When electron carriers in ZrCdF₆ (Fm3̄m) is calculated with r2SCAN + SOC, the S (300 K, doping 1e+18 cm⁻³) is -447 uV/K, the S (300 K, doping 1e+19 cm⁻³) is -253 uV/K, the S (300 K, doping 1e+20 cm⁻³) is -91 uV/K and the S (300 K, doping 1e+21 cm⁻³) is -18 uV/K.
We ran HSE06 + SOC on electrons in Zn3BeS4 (I-42m) and found that its S (300 K, doping 1e+18 cm⁻³) is -311 uV/K, its S (300 K, doping 1e+19 cm⁻³) is -134 uV/K and its S (300 K, doping 1e+20 cm⁻³) is -49 uV/K.
We ran r2SCAN + SOC on holes in ZnIn2Se3S (P1) and found that its S (300 K, doping 1e+18 cm⁻³) is 469 uV/K, its S (300 K, doping 1e+19 cm⁻³) is 282 uV/K, its S (300 K, doping 1e+20 cm⁻³) is 147 uV/K and its S (300 K, doping 1e+21 cm⁻³) is 57 uV/K.
When holes in SnBiAgS₃ (P2₁/m) is calculated with HSE06 + SOC, the S (300 K, doping 1e+18 cm⁻³) is 515 uV/K, the S (300 K, doping 1e+19 cm⁻³) is 319 uV/K, the S (300 K, doping 1e+20 cm⁻³) is 142 uV/K and the S (300 K, doping 1e+21 cm⁻³) is 47 uV/K.
We ran HSE06 + SOC on holes in Sn₂CaO₄ (Imma) and found that its S (300 K, doping 1e+18 cm⁻³) is 543 uV/K, its S (300 K, doping 1e+19 cm⁻³) is 346 uV/K, its S (300 K, doping 1e+20 cm⁻³) is 166 uV/K and its S (300 K, doping 1e+21 cm⁻³) is 54 uV/K.
We ran HSE06 + SOC on electrons in RbLi(BH4)2 (Cmc21) and found that its S (300 K, doping 1e+18 cm⁻³) is -444 uV/K, its S (300 K, doping 1e+19 cm⁻³) is -250 uV/K and its S (300 K, doping 1e+20 cm⁻³) is -89 uV/K.
We ran HSE06 + SOC on holes in Li₆O₅PCl (F4̄3m) (remark: The holes are so heavy that they may hop rather than move in bands, which the calculation assumes) and found that its S (300 K, doping 1e+18 cm⁻³) is 844 uV/K, its S (300 K, doping 1e+19 cm⁻³) is 646 uV/K, its S (300 K, doping 1e+20 cm⁻³) is 448 uV/K and its S (300 K, doping 1e+21 cm⁻³) is 252 uV/K.
When holes in Cd₃Mg₂Se₅ (I4̄m2) is calculated with HSE06 + SOC, the S (300 K, doping 1e+18 cm⁻³) is 508 uV/K, the S (300 K, doping 1e+19 cm⁻³) is 317 uV/K, the S (300 K, doping 1e+20 cm⁻³) is 154 uV/K and the S (300 K, doping 1e+21 cm⁻³) is 48 uV/K.
We ran HSE06 + SOC on holes in BeHg₂Te₃ (Cmc2₁) and found that its S (300 K, doping 1e+18 cm⁻³) is 346 uV/K, its S (300 K, doping 1e+19 cm⁻³) is 175 uV/K and its S (300 K, doping 1e+20 cm⁻³) is 85 uV/K.
When holes in Na₃B₃O₈H₄ (Cc) is calculated with HSE06 + SOC (remark: The holes are so heavy that they may hop rather than move in bands, which the calculation assumes), the S (300 K, doping 1e+18 cm⁻³) is 790 uV/K, the S (300 K, doping 1e+19 cm⁻³) is 591 uV/K, the S (300 K, doping 1e+20 cm⁻³) is 393 uV/K and the S (300 K, doping 1e+21 cm⁻³) is 194 uV/K.
We ran HSE06 + SOC on electron carriers in AlGa₃N₄ (P4̄3m) and found that its S (300 K, doping 1e+18 cm⁻³) is -309 uV/K, its S (300 K, doping 1e+19 cm⁻³) is -132 uV/K and its S (300 K, doping 1e+20 cm⁻³) is -35 uV/K.
When electron carriers in PtCs₃H₅ (P4/mbm) is calculated with r2SCAN + SOC, the S (300 K, doping 1e+18 cm⁻³) is -546 uV/K, the S (300 K, doping 1e+19 cm⁻³) is -349 uV/K, the S (300 K, doping 1e+20 cm⁻³) is -163 uV/K and the S (300 K, doping 1e+21 cm⁻³) is -45 uV/K.
When holes in In₂Zn₅Ba₃O₁₁ (F4̄3m) is calculated with r2SCAN + SOC (remark: The holes are so heavy that they may hop rather than move in bands, which the calculation assumes), the S (300 K, doping 1e+18 cm⁻³) is 760 uV/K, the S (300 K, doping 1e+19 cm⁻³) is 562 uV/K, the S (300 K, doping 1e+20 cm⁻³) is 363 uV/K and the S (300 K, doping 1e+21 cm⁻³) is 165 uV/K.
When electrons in In4SiS4 (Cc) is calculated with HSE06 + SOC, the S (300 K, doping 1e+18 cm⁻³) is -572 uV/K, the S (300 K, doping 1e+19 cm⁻³) is -376 uV/K, the S (300 K, doping 1e+20 cm⁻³) is -196 uV/K and the S (300 K, doping 1e+21 cm⁻³) is -48 uV/K.
When electron carriers in ZnSrOTe (P6₃mc) is calculated with HSE06 + SOC, the S (300 K, doping 1e+18 cm⁻³) is -301 uV/K, the S (300 K, doping 1e+19 cm⁻³) is -126 uV/K and the S (300 K, doping 1e+20 cm⁻³) is -41 uV/K.
When holes in MgSnSb2 (I-42d) is calculated with r2SCAN + SOC (remark: The undoped crystal's own electrons and holes change the coefficient by 10 μV/K or more up to 10¹⁹ per cm³ at 900 K, and the second set's often at heavier doping and lower temperature too. Those values hang on the gap, and on giving electrons and holes the same relaxation time. r2SCAN usually makes a gap too narrow. HSE06 gives these bands a gap of 0.85 eV), the S (300 K, doping 1e+18 cm⁻³) is 400 uV/K, the S (300 K, doping 1e+19 cm⁻³) is 224 uV/K, the S (300 K, doping 1e+20 cm⁻³) is 91 uV/K and the S (300 K, doping 1e+21 cm⁻³) is 28 uV/K.
When holes in alpha-SnS (Pnma) is calculated with r2SCAN + SOC (remark: The undoped crystal's own electrons and holes change the coefficient by 10 μV/K or more up to 10¹⁸ per cm³ at 900 K, and the second set's often at heavier doping and lower temperature too. Those values hang on the gap, and on giving electrons and holes the same relaxation time. r2SCAN usually makes a gap too narrow. HSE06 gives these bands a gap of 1.17 eV), the S (300 K, doping 1e+18 cm⁻³) is 506 uV/K, the S (300 K, doping 1e+19 cm⁻³) is 311 uV/K, the S (300 K, doping 1e+20 cm⁻³) is 137 uV/K and the S (300 K, doping 1e+21 cm⁻³) is 34 uV/K.
When holes in beta-Sr₂SiO₄ (P2₁/c) is calculated with r2SCAN + SOC (remark: The holes are so heavy that they may hop rather than move in bands, which the calculation assumes), the S (300 K, doping 1e+18 cm⁻³) is 706 uV/K, the S (300 K, doping 1e+19 cm⁻³) is 508 uV/K, the S (300 K, doping 1e+20 cm⁻³) is 313 uV/K and the S (300 K, doping 1e+21 cm⁻³) is 137 uV/K.
When electrons in La2Pd2O5 (P42/m) is calculated with r2SCAN + SOC, the S (300 K, doping 1e+18 cm⁻³) is -538 uV/K, the S (300 K, doping 1e+19 cm⁻³) is -341 uV/K, the S (300 K, doping 1e+20 cm⁻³) is -161 uV/K and the S (300 K, doping 1e+21 cm⁻³) is -59 uV/K.
We ran r2SCAN + SOC on holes in LiErO2 (I41/amd) and found that its S (300 K, doping 1e+18 cm⁻³) is 688 uV/K, its S (300 K, doping 1e+19 cm⁻³) is 491 uV/K, its S (300 K, doping 1e+20 cm⁻³) is 304 uV/K and its S (300 K, doping 1e+21 cm⁻³) is 153 uV/K.
We ran HSE06 + SOC on holes in MgSeO₄ (Pnma) and found that its S (300 K, doping 1e+18 cm⁻³) is 674 uV/K, its S (300 K, doping 1e+19 cm⁻³) is 476 uV/K, its S (300 K, doping 1e+20 cm⁻³) is 281 uV/K and its S (300 K, doping 1e+21 cm⁻³) is 111 uV/K.
We ran r2SCAN + SOC on electrons in ScZrTaO6 (P42nm) and found that its S (300 K, doping 1e+18 cm⁻³) is -698 uV/K, its S (300 K, doping 1e+19 cm⁻³) is -500 uV/K, its S (300 K, doping 1e+20 cm⁻³) is -304 uV/K and its S (300 K, doping 1e+21 cm⁻³) is -126 uV/K.
When electron carriers in Al₂Cu₂TeS₃ (C2) is calculated with r2SCAN + SOC, the S (300 K, doping 1e+18 cm⁻³) is -331 uV/K, the S (300 K, doping 1e+19 cm⁻³) is -150 uV/K and the S (300 K, doping 1e+20 cm⁻³) is -47 uV/K.
When electron carriers in MgLu₂Ge₂ (P4/mbm) is calculated with r2SCAN + SOC (remark: The undoped crystal's own electrons and holes change the coefficient by 10 μV/K or more up to 10²¹ per cm³ at 300 K, up to 10²¹ at 600 K and up to 10²¹ at 900 K, and the second set's often at heavier doping and lower temperature too. Those values, of which some even have their sign reversed, hang on the overlap, and on giving electrons and holes the same relaxation time. r2SCAN can close a real gap. HSE06 gives these bands no gap), the S (300 K, doping 1e+18 cm⁻³) is 3 uV/K, the S (300 K, doping 1e+19 cm⁻³) is 3 uV/K, the S (300 K, doping 1e+20 cm⁻³) is 3 uV/K and the S (300 K, doping 1e+21 cm⁻³) is 3 uV/K.